DFT results

Compound & Space group & Theory & Result \\
\hline
D019 Ti3In & P63/mmc & DFT-r2SCAN & logarithmic average phonon frequency ω_log in r2SCAN 19.2 meV; λ_ep⟨(ħω)²⟩ with the r²SCAN functional 150 meV² \\
hexagonal ReZn & P-6m2 & DFT-r2SCAN & logarithmic average phonon frequency ω_log in r2SCAN 14.7 meV; clean-limit London penetration depth (r2SCAN) 58 nm; clean-limit coherence length (r2SCAN) 62 nm; spread of SC gap Δ(k) over the FS, r2SCAN 73 %; λ_ep⟨(ħω)²⟩ with the r²SCAN functional 203 meV² \\
CaMgRhH6 & F-43m & DFT-r2SCAN & logarithmic average phonon frequency ω_log in r2SCAN 38.5 meV; clean-limit London penetration depth (r2SCAN) 92 nm; clean-limit coherence length (r2SCAN) 5 nm; spread of SC gap Δ(k) over the FS, r2SCAN 9 %; λ_ep⟨(ħω)²⟩ with the r²SCAN functional 8840 meV²; thermodynamic critical magnetic field at 0 K 504 mT \\
rhombohedral Li2AlB2 & R-3m & DFT-r2SCAN & logarithmic average phonon frequency ω_log in r2SCAN 27.7 meV; clean-limit London penetration depth (r2SCAN) 35 nm; clean-limit coherence length (r2SCAN) 74 nm; spread of SC gap Δ(k) over the FS, r2SCAN 219 %; λ_ep⟨(ħω)²⟩ with the r²SCAN functional 1760 meV² \\